DFT results

r2SCAN+U predicts that CsMgNpF6 (Imma) has a cell volume V (36 atoms) of 612.7 Å³ and a volume per atom of 17.02 Å³.

r2SCAN gives claudetite II (As2O3) (P2_1/c, no. 14) a volume of the unit cell of 326.0 Å³ and a number of formula units Z of 4.

r2SCAN predicts that AgGa8Zn2 (C2/m, no. 12) has a conventional cell volume (Z = 2) of 409.4 Å³.

r2SCAN gives Fe9Co2Pd (P4/mmm) a cell volume (Z = 1) of 143.6 Å³.

HSE06 predicts that B2O6SrTl (R-3, no. 148) has a unit cell volume (hexagonal axes) of 390.4 Å³, a number of atoms in the cell of 30 and a volume per atom of 13.01 Å³.

r2SCAN+D4 gives CaMgPO4F (C2/c) a volume of the conventional unit cell (32 atoms) of 360.3 Å³.

r2SCAN+D4 predicts that C5H2N3Cl (Cm, no. 8) has a cell volume V (22 atoms) of 282.9 Å³.

PBE gives TmNi6Te6Se2 (R-3) a unit cell volume (hexagonal axes, 45 atoms) of 941.4 Å³.

SevenNet-l3i5 (machine-learned potential) gives V3Mo3Sb2 (R32) a unit-cell volume (hexagonal axes) of 379.1 Å³ and a number of atoms in the cell of 24.

r2SCAN predicts that Ga2BAs2Sb (Imm2) has a volume of the conventional unit cell (12 atoms) of 253.2 Å³.

r2SCAN+rVV10 predicts that Ca2ClP (Fd-3m, no. 227) has a unit-cell volume (64 atoms) of 1606 Å³ and a volume per atom of 25.10 Å³.

r2SCAN+rVV10 predicts that CsLi2NbS4 (I-42m, no. 121) has a unit cell volume (16 atoms) of 412.8 Å³.